Simulation summary

Formula, Space group, Functional, Imaginary part of the interband dielectric function at 3 eV, Imaginary part of the interband dielectric function at 5 eV
Tm2NiAs2, P63/mmc, DFT-r2SCAN, 10, 8.8
monoclinic Mg-Ag compound Mg2Ag3, "C2/m, monoclinic", DFT-r2SCAN, 7.0, 2.7
PdAu2, I4/mmm, DFT-r2SCAN, 9.6, 5.0
monoclinic Y4BiPTe2, "P2/m, monoclinic", r2SCAN+rVV10, 7.2, 9.5